Computed values

Ca2Ni5B4 (calcium nickel boride) (C2/m); r2SCAN meta-GGA; net magnetic moment: 0.00 μB per formula unit
NaBaAgVSe4 (I-4); vdW-DF-cx (remark: another spin order may be lower); magnetic moment per formula unit: 1.00 μB
intermetallic PtCd2 (P4/mmm); r2SCAN meta-GGA; magnetic moment: 0.00 μB/formula unit
CoNiBeSi2 (cobalt nickel beryllium silicide) (P3m1); r2SCAN meta-GGA; net magnetic moment: 0.00 μB/formula unit
YCu4In (F-43m); r2SCAN meta-GGA; magnetic moment: 0.00 μB/formula unit
Sc3As2Se (Immm); r2SCAN meta-GGA; total spin moment per formula unit: 0.00 μB
Co5H (cobalt hydride) (I4/m); GGA-PBE; total magnetic moment per formula unit: 7.76 μB
Sr2ThIr8PbGe6Si2 (P4/mmm); GGA-PBEsol; total spin moment: 0.00 μB/formula unit
cubic germanium(II) telluride (Fm-3m); optB86b-vdW; total spin moment: 0.00 μB/formula unit
pyrochlore samarium zirconate; r2SCAN meta-GGA (remark: 4f moments left out); total magnetic moment: 0.00 μB per formula unit
Ca6TeS5 (C2/m); HSE06 hybrid DFT; total spin moment: 0.00 μB per formula unit
intermetallic ScTiSn (P4/nmm); r2SCAN meta-GGA; magnetic moment: 0.00 μB/formula unit
Hf9Mn4P (P63/mmc); GGA-PBE (remark: another spin order may be lower); magnetic moment: 2.72 μB per formula unit
intermetallic Cu2ZrSn (Fm-3m); r2SCAN meta-GGA; total spin moment: 0.00 μB/formula unit
Ag2HgSnS4 (silver mercury tin sulfide) (I-42m); HSE06 hybrid DFT; total spin moment: 0.00 μB/formula unit
ZrCrN2 (zirconium chromium nitride) (P-3m1); GGA-PBEsol (remark: not the ground state); magnetic moment: 2.27 μB per formula unit
defect chalcopyrite manganese gallium sulfide; r²SCAN+rVV10 (remark: other calculations of this phase find no net moment); net moment m per formula unit: 5.00 μB
cesium cadmium orthophosphate (I-4); r²SCAN+rVV10; magnetic moment per formula unit: 0.00 μB
Fe5Te4 (I4/m); MVS (remark: other calculations of this phase find no net moment); magnetic moment: 14.08 μB per formula unit
Na2CuTe2 (sodium copper telluride) (I4/mmm); r²SCAN+rVV10; magnetic moment per formula unit: 0.00 μB
V7S8 (vanadium sulfide) (P-3m1); GGA-PBE; magnetic moment: 1.08 μB/formula unit
BiMg9In15Sn7N32 (Cm); r2SCAN meta-GGA; magnetic moment: 0.00 μB/formula unit
NeCs2PdBr6 (Fm-3m); r²SCAN+rVV10; total spin moment: 0.00 μB per formula unit
Mn2Co4HgGe (manganese cobalt mercury germanide) (R-3m); DFT-LDA (remark: another spin order may be lower); magnetic moment: 8.28 μB/formula unit
ZnInGa3ON4 (R3m); r²SCAN+rVV10; net magnetic moment: 0.00 μB per formula unit
FeGa35N36 (iron gallium nitride) (P3m1); r2SCAN meta-GGA; magnetic moment: 0.00 μB/formula unit
K3CoF5 (potassium cobalt fluoride) (I4/mcm); r2SCAN meta-GGA (remark: another spin order may be lower); total spin moment: 3.00 μB/formula unit
Cs2NpIr3O12 (cesium neptunium iridium oxide) (R-3m); r2SCAN meta-GGA; total spin moment: 0.28 μB/formula unit
FeNiPt6 (P4/mmm); r2SCAN meta-GGA; net magnetic moment: 6.12 μB/formula unit
Ca3Mg3AlSi2 (calcium magnesium aluminum silicide) (P-62m); r2SCAN meta-GGA; magnetic moment: 0.00 μB/formula unit
cubic Heusler LuPt2In; r2SCAN meta-GGA; total magnetic moment per formula unit: 0.00 μB
LiBaC12 (lithium barium carbide) (P6/mmm); r2SCAN meta-GGA; net moment: 0.00 μB/formula unit